Calculated properties

r2SCAN gives Ag$_3$ZnIn [P$\bar{1}$] an energy above hull (E$_{hull}$) of 40 meV per atom, an atomization energy per atom of 2.51 eV/atom, a DOS(E$_F$) of 0.22 per eV per atom, an unrenormalized Sommerfeld coefficient γ$_0$ of 2.55 mJ/(mol K²) and a D$_{calc}$ of 9.49 g cm⁻³.